Calculated properties

r2SCAN+rVV10 gives CsSnSbSe3 (R3m) a total magnetic moment of 0.00 μB/formula unit.
DFT-PBE gives cubic Mg₁₆La₆CrCd₆ intermetallic (Fm-3m) (remark: another spin order may be lower) a total magnetic moment of 3.5 μB/formula unit.